[r²SCAN] HgZnS2 (space group Pmc21): conventional cell volume = 180.4 Å³, number of atoms in the cell = 8
[r²SCAN] AuSb2As (space group Pmm2): volume of the conventional unit cell (4 atoms) = 95.96 Å³
[GGA-PBEsol] PtAl5 (space group P4/mmm): cell volume = 93.41 Å³, number of formula units Z = 1
[DFT-LDA] Sc3GaO6 (space group R3): unit cell volume (hexagonal axes) = 324.1 Å³, number of atoms in the cell = 30, volume per atom = 10.80 Å³
[PBE0-1/3] MgIn2S2Te2 (space group C2): volume of the unit cell (14 atoms) = 429.4 Å³
[GGA-PBEsol] Ba5Ta2Nb2O15 (space group P-3m1): unit cell volume = 338.0 Å³, number of atoms in the cell = 24, volume per atom = 14.08 Å³
[r²SCAN] Sc3RhC4 (space group Immm): unit cell volume (Z = 2) = 185.4 Å³
[r²SCAN] K3NbO8 (space group I-42m): unit-cell volume (Z = 2) = 360.0 Å³